{"formula": "TiMoTaO6", "sg": "P-31c", "case": "-1.5% uniaxial strain along [11-20]", "xc": "HSE06", "maximum atom-resolved spin moment [μ_B]": 2.506}